[r²SCAN] HfMgMnSe₄ in Imma, #74, temp. 300 K: frequency below which phonons contribute 50% of κL = 28 cm⁻¹, frequency below which phonons contribute 90% of κL = 84 cm⁻¹
[DFT-LDA] In₅PdSc in P4/mmm, #123, Ta-on-Sc substitution (TaSc), 1 in every 4 substituted: DOS near EF (about ±0.4 eV) = 0.474 states/eV per atom
[GGA-PBEsol] AlAsPTl in R3m, #160: minimum optical phonon frequency ω_min at the Γ point (imaginary modes negative) = 47.94 cm⁻¹, lattice thermal conductivity (κxx + κyy + κzz)/3 at 300 K = 16.00 W m-1 K-1, in-plane (⊥ c) lattice thermal conductivity at 300 K = 17.82 W m-1 K-1, κL,c(300 K) = 12.35 W m-1 K-1, direction-averaged lattice contribution to the thermal conductivity at 300 K with every element isotopically pure = 16.05 W m-1 K-1
[WC] MgZnSe2 in P3m1, -2% uniaxial strain along [0001]: strain-induced change in total energy = 2.068 meV/atom, uniaxial stress (tension positive) = -1.330 GPa
[r2SCAN+rVV10 and r2SCAN] elpasolite caesium silver antimony chloride: Frohlich constant for electrons = 2.08, electron polaron binding energy = 53 meV, electron polaron mass = 0.54 mₑ, Fröhlich polaron coupling constant for holes = 2.34, h⁺ polaron binding energy = 60 meV, polaron mass for holes = 0.70 mₑ
[HSE] α-diiron trioxide in R-3c, #167: max abs(m) in Fe atomic spheres = 3.94 μB [experimental value: ordered moment = 5 μB (α, corundum, for Fe, approximate, neutron diffraction)]
[r²SCAN] Mo₈Ru in I4/mmm, #139: bulk modulus K = 277 GPa
[DD-RSH-CAM] Cd₂S₃Zn in Imm2, #44, Cd on the Zn site (CdZn) (remark: further charges may be stable): (2+/0) CTL above the VBM = 0.07 eV, (2+/0) CTL below the CBM = 2.89 eV